First-principles data

Within r2SCAN+D4, tetragonal Nb₂Te (space group P4/nmm) is found to have an average volume per atom of 21.8 A^3/atom.

Within SevenNet-l3i5 (machine-learned potential), tetragonal PdTl₂Br₂Cl₄ (space group I4/mmm) is found to have an average volume per atom of 28.9 A^3/atom.